{"formula": "orthorhombic Cs₂MgGe₃Se₈", "sg": "#19", "xc": "r2SCANh", "conventional cell volume (56 atoms) [Å³]": 1828}
{"formula": "LaCu2SnSb", "sg": "P4/nmm", "xc": "r2SCAN meta-GGA", "conventional cell volume (Z = 2) [Å³]": 215.3, "volume per atom [Å³]": 21.53}
{"formula": "B2AsP", "sg": "Pna21", "xc": "r2SCAN meta-GGA", "conventional cell volume [Å³]": 201.9, "number of formula units Z": 4}
{"formula": "cubic MgTaRh₂", "sg": "#225", "xc": "PET-OMat-S (machine-learned potential)", "conventional cell volume (16 atoms) [Å³]": 249.2}
{"formula": "rhombohedral Y₂ScAlO₆", "sg": "#148", "xc": "SevenNet-l3i5 (machine-learned potential)", "conventional cell volume (hexagonal axes) [Å³]": 350.5, "number of atoms in the cell": 30, "volume per atom [Å³]": 11.68}
{"formula": "BaSrZnSeO6", "sg": "F-43m", "xc": "BLYP+D3(BJ)", "conventional cell volume (Z = 4) [Å³]": 516.9}
{"formula": "LaIrPt", "sg": "Imma", "xc": "MS-PBEl", "conventional cell volume [Å³]": 227.9, "number of atoms in the cell": 12, "volume per atom [Å³]": 18.99}
{"formula": "orthorhombic MgPb₃Se₃Te", "sg": "#25", "xc": "r2SCAN meta-GGA", "conventional cell volume (8 atoms) [Å³]": 230.5}
{"formula": "rhombohedral ordered Ba₀.₈Sr₀.₂O", "sg": "#166", "xc": "r2SCAN meta-GGA", "conventional cell volume (hexagonal axes, 30 atoms) [Å³]": 612.9}
{"formula": "orthorhombic Cu₃AsS₂Se₂", "sg": "#42", "xc": "MACE-MPA-0 (machine-learned potential)", "conventional cell volume [Å³]": 649.4, "number of atoms in the cell": 32}
{"formula": "SmMoO4Br", "sg": "P-1", "xc": "r2SCAN meta-GGA", "conventional cell volume [Å³]": 516.3, "number of atoms in the cell": 28}
{"formula": "cubic ZnPt", "sg": "#221", "xc": "DFT (PBEsol)", "conventional cell volume [Å³]": 27.88, "number of atoms in the cell": 2}
{"formula": "tetragonal Pt₅Be₄Cd", "sg": "#123", "xc": "DFT-LDA", "conventional cell volume [Å³]": 120.0, "number of atoms in the cell": 10}
{"formula": "orthorhombic GeIBr", "sg": "#59", "xc": "optB86b-vdW", "conventional cell volume [Å³]": 198.7, "number of formula units Z": 2}
{"formula": "HfZr5Ti4Si6", "sg": "Amm2", "xc": "DFT (PBE)", "conventional cell volume [Å³]": 559.5, "number of formula units Z": 2}
{"formula": "orthorhombic InAl₃As₄", "sg": "#25", "xc": "r2SCAN+D3(BJ)-ATM", "conventional cell volume [Å³]": 190.9, "number of formula units Z": 1}
{"formula": "Mn3Ge2", "sg": "R-3m", "xc": "r2SCAN meta-GGA", "remark": "doubtful", "conventional cell volume (hexagonal axes, Z = 6) [Å³]": 444.8}
{"formula": "tetragonal Ni₂PtSi", "sg": "#127", "xc": "r2SCAN meta-GGA", "conventional cell volume (8 atoms) [Å³]": 95.60}
{"formula": "orthorhombic BaGaN", "sg": "#63", "xc": "HSE06 hybrid DFT", "conventional cell volume (12 atoms) [Å³]": 272.8, "volume per atom [Å³]": 22.73}
{"formula": "cubic BaTiPb₂O₆", "sg": "#216", "xc": "SevenNet-0 (machine-learned potential)", "conventional cell volume (Z = 4) [Å³]": 572.4}
{"formula": "Sr2Ga3Si4", "sg": "I4/mmm", "xc": "r2SCAN meta-GGA", "conventional cell volume (Z = 2) [Å³]": 384.8, "volume per atom [Å³]": 21.38}
{"formula": "double perovskite barium manganese tungstate", "sg": "#225", "xc": "PBE+U", "conventional cell volume (40 atoms) [Å³]": 572.0, "volume per atom [Å³]": 14.30}
{"formula": "Zr3Pt6Fe2Co", "sg": "C2/m", "xc": "BEEF-vdW", "conventional cell volume (24 atoms) [Å³]": 380.6, "volume per atom [Å³]": 15.86}
{"formula": "hexagonal-diamond germanium", "sg": "#194", "xc": "PBE+rVV10L", "conventional cell volume (4 atoms) [Å³]": 95.58}